First-principles data

Within r2SCAN meta-GGA, ScGe on 4H-SiC(0001) is found to have an interface energy per unit area of 1.74 J/m². ZrRu2 on AlN(000-1) was studied in r2SCAN meta-GGA, where its interface energy per unit area equals 1.92 J/m². Within r2SCAN meta-GGA, ScPt on diamond (001) is found to have an interface energy per unit area of 3.20 J/m². aluminum on Cd2SeTe (001) was studied in r2SCAN meta-GGA, where its interface energy per unit area equals 0.67 J/m². Mg2Y on GaN(10-10) was studied in r2SCAN meta-GGA, where its interface energy per unit area equals -1.34 J/m². Within r2SCAN meta-GGA, rhodium on InGaP2 (110) is found to have an interface energy per unit area of -1.76 J/m². niobium on cadmium selenide (0001) was studied in r2SCAN meta-GGA, where its interface energy per unit area equals -0.03 J/m². Nb3Sb on Si(111) was studied in r2SCAN meta-GGA, where its interface energy per unit area equals 0.50 J/m². Within r2SCAN meta-GGA, CaSi on ZnS(110) is found to have an interface energy per unit area of -1.01 J/m². WP2 on 4H-SiC(0001) was studied in r2SCAN meta-GGA, where its interface energy per unit area equals 1.53 J/m². erbium monosilicide on silicon (110), with Se segregated at the interface was studied in r2SCAN meta-GGA, where its interface energy per unit area equals 0.64 J/m². yttrium monosilicide on cadmium sulfide (000-1) was studied in r2SCAN meta-GGA, where its interface energy per unit area equals -2.01 J/m².